Computed values

* Cr2Fe3Ge2 [R3m]: r²SCAN unit cell volume (hexagonal axes, 21 atoms) 280.1 Å³
* ZnRh7 [Fm-3m]: PBEsol unit cell volume 430.7 Å³, number of formula units Z 4
* Ga₄AlN₂Sb₃ [R3m]: PBEsol cell volume V (hexagonal axes) 630.6 Å³, number of formula units Z 3, volume per atom 21.02 Å³
* Ba4Te3O [Pm-3m]: PBEsol conventional cell volume 304.5 Å³, number of formula units Z 1, volume per atom 38.06 Å³
* Li₉Zn₂ [C2/m]: MACE-MPA-0 (machine-learned potential) conventional cell volume 382.0 Å³, number of formula units Z 2
* SnHg₂Zn₃Te₆ [C2]: PBEsol volume of the unit cell (24 atoms) 611.8 Å³
* NiAs-type AlAs: r²SCAN unit-cell volume 72.28 Å³, number of atoms in the cell 4
* ZnSiN2 [P-6m2]: PBE+D3(BJ) unit cell volume 46.12 Å³, number of atoms in the cell 4
* VNbO₄ [P4̄2₁m]: MACE-MPA-0 (machine-learned potential) volume of the conventional unit cell (12 atoms) 139.9 Å³
* In₂AlN₃ [P3̄m1]: PET-OMAD-S (machine-learned potential) unit-cell volume 66.74 Å³, number of atoms in the cell 6
* Co₇Rh [Amm2]: PBEsol volume of the conventional unit cell 173.3 Å³, number of formula units Z 2
* Y₃NiAl₃Ge₂ [P6̄2m]: GAM unit cell volume (9 atoms) 170.9 Å³